DFT results

r2SCAN gives tetragonal YNbSi in P4/nmm a G-modulus of 55 GPa and an E of 141 GPa. r2SCAN gives La2Pd3AuP4 in P-4m2 a G-modulus of 44.6 GPa, an E of 120 GPa, a lateral contraction ratio ν of 0.34, a theoretical density of 8.26 g cm⁻³, a B of 125 GPa and a universal elastic anisotropy index of 0.23. r2SCAN gives tetragonal CaFeRuAs2 in I-4m2 a G-modulus of 21.4 GPa, an E of 58.8 GPa, a lateral contraction ratio ν of 0.38, a theoretical density of 6.23 g cm⁻³, a B of 76.9 GPa and a universal elastic anisotropy index of 2.0. r2SCAN+rVV10 predicts that Pb2Bi2Te5 in P-3m1 has a G-modulus of 14.6 GPa, an E of 37.6 GPa, a lateral contraction ratio ν of 0.29, a theoretical density of 7.70 g cm⁻³, a B of 27.5 GPa and a universal elastic anisotropy index of 2.6. Experimentally, Pb2Bi2Te5 (Pb2Bi2Se5 type, P-3m1) has a density of 8.1 g/cm³ (film, from lattice parameters, electron diffraction). r2SCAN+U gives rhombohedral Ni2Fe3V(PO4)6 in R3 a G-modulus of 61.0 GPa, an E of 161 GPa, a lateral contraction ratio ν of 0.31, a theoretical density of 3.53 g cm⁻³, a B of 143 GPa and a universal elastic anisotropy index of 0.12. r2SCAN predicts that cubic uranium beryllide (UBe13) in Fm-3c has a G-modulus of 136 GPa, an E of 292 GPa, a lateral contraction ratio ν of 0.08, a theoretical density of 4.41 g cm⁻³, a B of 115 GPa and a universal elastic anisotropy index of 0.01. Measurements on UBe13 (Fm-3c) find a density of 4.37 g/cm³ and a bulk modulus of 108 GPa (298 K, diamond-anvil X-ray diffraction). Measurements on UBe13 (phase not stated) find a Poisson's ratio of 0.05 (polycrystal, 4 to 300 K, ultrasound velocities). r2SCAN+rVV10 predicts that C14H12Cl2O2 in P-1 has a G-modulus of 4.8 GPa, an E of 12.8 GPa, a lateral contraction ratio ν of 0.33, a theoretical density of 1.56 g cm⁻³, a B of 12.1 GPa and a universal elastic anisotropy index of 3.6. PBEsol predicts that Pd4InSi in Pnma has a G-modulus of 34 GPa and an E of 95 GPa. r2SCAN gives orthorhombic Mo2PdPt3 in Pmm2 a G-modulus of 135 GPa, an E of 350 GPa, a lateral contraction ratio ν of 0.29, a theoretical density of 16.3 g cm⁻³, a B of 282 GPa and a universal elastic anisotropy index of 0.54. r2SCAN+U+rVV10 gives monoclinic AlVTe2O8 in P21/c a G-modulus of 40 GPa and an E of 96 GPa. r2SCAN+rVV10 gives triclinic C24H24CoN6O4 in P-1 a G-modulus of 9.1 GPa, an E of 23.8 GPa, a lateral contraction ratio ν of 0.31, a theoretical density of 1.69 g cm⁻³, a B of 15.8 GPa and a universal elastic anisotropy index of 5.1. r2SCAN+rVV10 predicts that hexagonal Na3Ca3AlAs4 in P63mc has a G-modulus of 24 GPa and an E of 60 GPa. r2SCAN+rVV10 gives orthorhombic BaAl2Se4 in Cccm a G-modulus of 19 GPa and an E of 49 GPa. r2SCAN predicts that triclinic Zn2Ga5Al2 in P-1 has a G-modulus of 11.4 GPa, an E of 32.3 GPa, a lateral contraction ratio ν of 0.42, a theoretical density of 5.64 g cm⁻³, a B of 61.0 GPa and a universal elastic anisotropy index of 4.5. r2SCAN predicts that ErTi2Ga4 in I4/mmm has a G-modulus of 64.4 GPa, an E of 160 GPa, a lateral contraction ratio ν of 0.24, a theoretical density of 7.37 g cm⁻³, a B of 104 GPa and a universal elastic anisotropy index of 0.37. As measured, it has a density of 7.32 g/cm³ (YbMo2Al4 type, X-ray density, powder diffraction). r2SCAN gives cubic Nb6MnIn in Pm-3 a G-modulus of 84.8 GPa, an E of 216 GPa, a lateral contraction ratio ν of 0.27, a theoretical density of 8.40 g cm⁻³, a B of 158 GPa and a universal elastic anisotropy index of 0.22. r2SCAN+U predicts that tetragonal Zn3MoO4 in P-4m2 has a G-modulus of 36 GPa and an E of 101 GPa. r2SCAN+rVV10 gives monoclinic Bi2PdF8 in C2/m a G-modulus of 34.0 GPa, an E of 88.7 GPa, a lateral contraction ratio ν of 0.30, a theoretical density of 7.91 g cm⁻³, a B of 56.2 GPa and a universal elastic anisotropy index of 2.7. r2SCAN gives ReB2-type MnB2 in P63/mmc a G-modulus of 239 GPa and an E of 549 GPa. r2SCAN predicts that orthorhombic PtSi in Pnma has a G-modulus of 77 GPa and an E of 202 GPa. r2SCAN gives orthorhombic V2Ru3Ge in Cmmm a G-modulus of 122 GPa, an E of 315 GPa, a lateral contraction ratio ν of 0.29, a theoretical density of 9.85 g cm⁻³, a B of 254 GPa and a universal elastic anisotropy index of 0.06. r2SCAN predicts that NaMgAs in P4/nmm has a G-modulus of 22.7 GPa, an E of 56.5 GPa, a lateral contraction ratio ν of 0.24, a theoretical density of 2.96 g cm⁻³, a B of 36.6 GPa and a universal elastic anisotropy index of 0.53. r2SCAN+U predicts that Ca2CoPdO5 in Cmc21 has a G-modulus of 49.8 GPa, an E of 131 GPa, a lateral contraction ratio ν of 0.32, a theoretical density of 5.18 g cm⁻³, a B of 108 GPa and a universal elastic anisotropy index of 2.5. r2SCAN predicts that IrPtSn2 in P-3m1 has a G-modulus of 56.3 GPa, an E of 151 GPa, a lateral contraction ratio ν of 0.34, a theoretical density of 13.1 g cm⁻³, a B of 157 GPa and a universal elastic anisotropy index of 1.5.